Simulation summary

Q: What does r2SCAN give for Ni2CuAl2 (space group R3m)?
A: The unit cell volume (hexagonal axes, Z = 3) is 182.1 Å³ and the volume per atom is 12.14 Å³.

Q: What does r2SCAN+rVV10 give for orthorhombic MgGa2GeN4 (space group Cmc21, orthorhombic)?
A: The volume of the conventional unit cell (Z = 4) is 367.4 Å³ and the volume per atom is 11.48 Å³.

Q: What does SevenNet-l3i5 (machine-learned potential) give for hexagonal GdNi5 (space group P6/mmm, hexagonal)?
A: The conventional cell volume (Z = 1) is 81.82 Å³.

Q: What does PBEsol give for BiGaTe2H2 (space group Pmm2)?
A: The cell volume V (6 atoms) is 125.5 Å³.